Simulation summary

When orthorhombic H₁₅Hf₂Sc₆ (Imm2, No. 44) is calculated with derived from the RPA on formation and cohesion (on r2SCAN's orbitals), the E_form(RPA) normalised by the number of H atoms is -0.95 eV.